DFT results

We ran HSE06 on orthorhombic CaY2S4 (Pnma, No. 62) and found that its theoretical E_g (direct) is 2.46 eV and its theoretical SOC-corrected band gap is 2.45 eV.